Computed values

| compound | symmetry | theory | remark | magnetic moment [μB per formula unit] |
|---|---|---|---|---|
| CaWS₄ | I4₁/a | r2SCAN meta-GGA | - | 0.00 |
| ScCuMnGe₂ | I-4m2 | HSE06 hybrid DFT | another spin order may be lower | 3.76 |
| Rb₂MnHgCl₆ | Fm-3m | HSE06 hybrid DFT | not the ground state | 5.0 |
| EuCo₉Si₄ | I4/mcm | PBE+U | another spin order may be lower | 2.03 |
| CoAu₄Cu₃ | Pmmm | DFT (PBEsol) | another spin order may be lower | 1.59 |
| Li₂Ba(O₂)₂ | I-42d | r2SCAN meta-GGA | - | 0.00 |
| Sc₂GeS₅ | Cmmm | r2SCAN+rVV10 | - | 0.00 |
| Sc₂TiB₄O | R-3m | r2SCAN meta-GGA | - | 0.00 |